Simulation summary

When Li4Tl3Sn [I4/mmm] is calculated with r2SCAN, the mean atoms-in-molecules (AIM) charge on Li is 0.87 e, the mean atoms-in-molecules (AIM) charge on Tl is -0.77 e and the mean atoms-in-molecules (AIM) charge on Sn is -1.15 e.